Calculated properties

According to r2SCAN+U, Ba$_3$Cr$_2$MoO$_9$ (P6$_3$/mmc, No. 194) has a volume of the unit cell of 393.9 Å³ and a number of formula units Z of 2.
At the DFT (r2SCAN) level, ThPd$_3$ (R-3m, No. 166) shows a cell volume (hexagonal axes, Z = 9) of 666.4 Å³.
At the hybrid DFT (HSE06) level, Hg$_2$WO$_2$(TeO$_3$)$_2$ (C2/c, No. 15) shows a cell volume V of 1082 Å³ and a number of formula units Z of 4.
At the DFT (PBE) level, CeEuAl$_2$O$_6$ (P4/mmm, No. 123) shows a cell volume V (Z = 1) of 107.1 Å³.
At the r2SCAN+U level, Hg$_2$Ni$_3$WO$_8$ (P4$_3$32, No. 212) shows a unit cell volume of 687.1 Å³, a number of formula units Z of 4 and a volume per atom of 12.27 Å³.
According to DFT (r2SCAN), KPa(PO$_4$)$_2$ (P-3, No. 147) has a unit cell volume of 197.9 Å³ and a number of atoms in the cell of 12.
At the rVV10 level, TaMoS$_3$Se (Cm, No. 8) shows a unit-cell volume (12 atoms) of 238.0 Å³.
According to DFT (r2SCAN), Mg2Pt (I4/mcm) has a unit cell volume of 225.0 Å³ and a number of formula units Z of 4.
At the DFT (r2SCAN) level, Mn$_4$Fe$_3$ (P6/mmm, No. 191) shows a conventional cell volume of 91.98 Å³ and a number of atoms in the cell of 7.
According to PBE+D3, In4TeSe2S (P3m1) has a conventional cell volume (8 atoms) of 246.9 Å³.
According to N12, Sc$_2$AlN (P6$_3$/mmc, No. 194) has a volume of the conventional unit cell of 125.2 Å³ and a number of atoms in the cell of 8.
According to r2SCANh, Li$_3$Ta$_3$OSeSF$_{12}$ (P4/n, No. 85) has a cell volume V of 673.7 Å³ and a number of formula units Z of 2.
According to DFT (PBEsol), C (Fd-3m) has a cell volume (8 atoms) of 45.83 Å³.
According to DFT (PBE), Ca5Ge3H (I4/mcm) has a conventional cell volume (36 atoms) of 874.3 Å³.
At the DFT (PBEsol) level, ordered Hf$_{0.5}$Zr$_{0.5}$Se$_2$ (I-4m2, No. 119) shows a unit cell volume (12 atoms) of 303.5 Å³.
According to MACE-MPA-0 (machine-learned potential), ScAlO3 (Cm) has a unit cell volume (Z = 4) of 228.5 Å³.